Computed values

r²SCAN+rVV10 predicts that MnTeS4 (P2/m) has a number of 3d electrons per manganese atom in filled states of 5.3, a centre of gravity of the occupied Mn 3d states with respect to the Fermi energy of -3.94 eV, a number of 5s electrons per tellurium atom in filled states of 1.9, a centre of gravity of the occupied Te 5s states with respect to the Fermi energy of -11.98 eV, a number of 5p electrons per tellurium atom in filled states of 3.0 and a number of 3p electrons per sulfur atom in filled states of 4.5.
r²SCAN gives AsP2O7 (P1, no. 1) a number of 4s electrons per arsenic atom in filled states of 1.2, an arsenic 4s band centre (filled states only, valence band top at zero) of -8.71 eV, a number of 4p electrons per arsenic atom in filled states of 1.4, an arsenic 4p band centre (filled states only, valence band top at zero) of -7.00 eV, a number of 3p electrons per phosphorus atom in filled states of 1.1 and a phosphorus 3p band centre (filled states only, valence band top at zero) of -6.49 eV.
r²SCAN gives Cr2MnCo (Pmmm) a number of 3d electrons per chromium atom in filled states of 5.1, a centre of gravity of the occupied Cr 3d states with respect to the Fermi energy of -2.26 eV, a number of 3d electrons per manganese atom in filled states of 5.7, a centre of gravity of the occupied Mn 3d states with respect to the Fermi energy of -2.61 eV, a number of 3d electrons per cobalt atom in filled states of 7.8 and a centre of gravity of the occupied Co 3d states with respect to the Fermi energy of -1.90 eV.
r²SCAN gives Sc3PtIn3Sn2 (P-62m) a number of 5p electrons per indium atom in filled states of 2.3, a centre of gravity of the occupied In 5p states with respect to the Fermi energy of -3.98 eV, a number of 5s electrons per tin atom in filled states of 1.3, a centre of gravity of the occupied Sn 5s states with respect to the Fermi energy of -8.34 eV, a number of 5p electrons per tin atom in filled states of 3.1 and a centre of gravity of the occupied Sn 5p states with respect to the Fermi energy of -3.26 eV.
r²SCAN predicts that SrNiAs (I41md, no. 109) has a number of 3d electrons per nickel atom in filled states of 9.0, a centre of gravity of the occupied Ni 3d states with respect to the Fermi energy of -1.42 eV, a number of 4s electrons per arsenic atom in filled states of 1.7, a centre of gravity of the occupied As 4s states with respect to the Fermi energy of -10.91 eV, a number of 4p electrons per arsenic atom in filled states of 4.4 and a centre of gravity of the occupied As 4p states with respect to the Fermi energy of -2.95 eV.
r²SCAN+rVV10 gives Rb2TiI4Cl2 (C2/m, no. 12) a number of 3p electrons per chlorine atom in filled states of 5.5 and a chlorine 3p band centre (filled states only, valence band top at zero) of -2.82 eV.
r²SCAN+U+rVV10 gives TlMgVBr6 (C2, no. 5) a number of 6s electrons per thallium atom in filled states of 2.0, a thallium 6s band centre (filled states only, valence band top at zero) of -3.37 eV, a number of 6p electrons per thallium atom in filled states of 0.8, a number of 3d electrons per vanadium atom in filled states of 3.4, a vanadium 3d band centre (filled states only, valence band top at zero) of -1.72 eV and a number of 4p electrons per bromine atom in filled states of 5.5.
r²SCAN predicts that MgGaAlO4 (P4122, no. 91) has a number of 4s electrons per gallium atom in filled states of 0.5, a gallium 4s band centre (filled states only, valence band top at zero) of -5.43 eV, a number of 4p electrons per gallium atom in filled states of 0.8, a gallium 4p band centre (filled states only, valence band top at zero) of -3.29 eV, a number of 3p electrons per aluminum atom in filled states of 0.7 and an aluminum 3p band centre (filled states only, valence band top at zero) of -3.38 eV.
r²SCAN predicts that Ni5InTe (P4/mmm, no. 123) has a number of 3d electrons per nickel atom in filled states of 8.9, a centre of gravity of the occupied Ni 3d states with respect to the Fermi energy of -1.89 eV, a number of 5s electrons per indium atom in filled states of 1.3, a centre of gravity of the occupied In 5s states with respect to the Fermi energy of -7.10 eV, a number of 5p electrons per indium atom in filled states of 2.6 and a centre of gravity of the occupied In 5p states with respect to the Fermi energy of -4.05 eV.
r²SCAN+rVV10 predicts that Ra4PbTe5 (I4/mmm, no. 139) has a number of 6s electrons per lead atom in filled states of 2.0, a lead 6s band centre (filled states only, valence band top at zero) of -7.32 eV, a number of 6p electrons per lead atom in filled states of 1.7, a number of 5s electrons per tellurium atom in filled states of 1.9, a tellurium 5s band centre (filled states only, valence band top at zero) of -9.32 eV and a number of 5p electrons per tellurium atom in filled states of 5.3.
r²SCAN gives Mg14FeSn (P-6m2, no. 187) a number of 3d electrons per iron atom in filled states of 6.8, a centre of gravity of the occupied Fe 3d states with respect to the Fermi energy of -2.95 eV, a number of 5s electrons per tin atom in filled states of 1.8, a centre of gravity of the occupied Sn 5s states with respect to the Fermi energy of -7.57 eV, a number of 5p electrons per tin atom in filled states of 4.2 and a centre of gravity of the occupied Sn 5p states with respect to the Fermi energy of -3.00 eV.
r²SCAN predicts that TlBeMnS3 (Cmcm, no. 63) has a number of 6s electrons per thallium atom in filled states of 1.8, a thallium 6s band centre (filled states only, valence band top at zero) of -4.65 eV, a number of 6p electrons per thallium atom in filled states of 0.8, a number of 3d electrons per manganese atom in filled states of 5.2, a manganese 3d band centre (filled states only, valence band top at zero) of -3.09 eV and a number of 3p electrons per sulfur atom in filled states of 4.7.
r²SCAN predicts that Pt5Cu2Ge (Pbam) has a number of 5d electrons per platinum atom in filled states of 9.1, a centre of gravity of the occupied Pt 5d states with respect to the Fermi energy of -3.33 eV, a number of 3d electrons per copper atom in filled states of 9.7, a centre of gravity of the occupied Cu 3d states with respect to the Fermi energy of -2.30 eV, a number of 4s electrons per germanium atom in filled states of 1.4 and a centre of gravity of the occupied Ge 4s states with respect to the Fermi energy of -10.01 eV.
r²SCAN gives Y2AgGa9 (P4/mmm, no. 123) a number of 4d electrons per yttrium atom in filled states of 2.4, a centre of gravity of the occupied Y 4d states with respect to the Fermi energy of -2.73 eV, a number of 4d electrons per silver atom in filled states of 9.7, a centre of gravity of the occupied Ag 4d states with respect to the Fermi energy of -5.62 eV, a number of 4s electrons per gallium atom in filled states of 1.1 and a centre of gravity of the occupied Ga 4s states with respect to the Fermi energy of -6.06 eV.
r²SCAN gives CaScAsO (Pmma, no. 51) a number of 2p electrons per oxygen atom in filled states of 5.1 and an oxygen 2p band centre (filled states only, valence band top at zero) of -4.75 eV.
r²SCAN predicts that Sr2Ag4Zn3Al (P-4m2, no. 115) has a number of 4d electrons per silver atom in filled states of 9.9, a centre of gravity of the occupied Ag 4d states with respect to the Fermi energy of -5.23 eV, a number of 3d electrons per zinc atom in filled states of 10, a centre of gravity of the occupied Zn 3d states with respect to the Fermi energy of -7.52 eV, a number of 3p electrons per aluminum atom in filled states of 3.0 and a centre of gravity of the occupied Al 3p states with respect to the Fermi energy of -2.31 eV.